Calculations on PdFe5 (space group P-6m2) with revPBE (remark: another spin order may be lower) yield a net moment per formula unit of 13.12 μB.